Calculated properties

Ba2TbOsO6 (space group Fm-3m) / r2SCAN shifted to the HSE06 gap / direct absorption at 589 nm: 0.00 per μm / efficiency of an ideal solar cell 0.5 μm thick by direct absorption: 6.2 %
Fr₂PtI₆ (space group Fm3̄m) / r2SCAN+rVV10 shifted to the HSE06 gap / direct absorption at 589 nm: 9.7 per μm / efficiency of an ideal solar cell 0.5 μm thick by direct absorption: 15.4 %
HgPaF₆ (space group Fm3̄m) / r2SCAN shifted to the HSE06 gap / direct absorption at 589 nm: 0.00 per μm / efficiency of an ideal solar cell 0.5 μm thick by direct absorption: 0.0 %
HoAuSn (space group F-43m) / r2SCAN shifted to the HSE06 gap / direct absorption at 589 nm: 49 per μm / efficiency of an ideal solar cell 0.5 μm thick by direct absorption: 0.4 %
C₁₂H₆KN₄O₂S (space group P2₁/m) / r2SCAN+rVV10 shifted to the HSE06 gap / direct absorption at 589 nm: 0.00 per μm
HgSc₂S₄ (space group Fd3̄m) / r2SCAN shifted to the HSE06 gap / direct absorption at 589 nm: 3.1 per μm / efficiency of an ideal solar cell 0.5 μm thick by direct absorption: 30.7 %
CsKPtBi₂ (space group Pmma) / r2SCAN+rVV10 shifted to the HSE06 gap / direct absorption at 589 nm: 31 per μm / efficiency of an ideal solar cell 0.5 μm thick by direct absorption: 11.7 %
TlBa₂SbO₆ (space group Fm3̄m) / r2SCAN shifted to the HSE06 gap / direct absorption at 589 nm: 5.8 per μm / efficiency of an ideal solar cell 0.5 μm thick by direct absorption: 17.1 %
filled skutterudite ThOs₄As₁₂ / r2SCAN shifted to the HSE06 gap / direct absorption at 589 nm: 40 per μm / efficiency of an ideal solar cell 0.5 μm thick by direct absorption: 16.6 %
ordered In₀.₈₇₅Ga₀.₁₂₅P (space group F4̄3m) / r2SCAN+rVV10 shifted to the HSE06 gap / direct absorption at 589 nm: 3.7 per μm / efficiency of an ideal solar cell 0.5 μm thick by direct absorption: 30.0 %